Calculated properties

a-Si₀.₉₃Ca₀.₀₇O₁.₄₅₂N₀.₃₁₉
functional: r2SCAN+rVV10
remark: a learned potential made the glass
vibrational entropy S_vib at 300 K: 1.61 k_B per atom
zero-point vibrational energy (ZPVE): 104 meV per atom

W₅₇Cu₄₃ metallic glass
functional: r2SCAN
remark: a learned potential made the glass; the alloy has partly unmixed; some cells are partly ordered
vibrational entropy S_vib at 300 K: 4.39 k_B per atom
zero-point vibrational energy (ZPVE): 27.9 meV per atom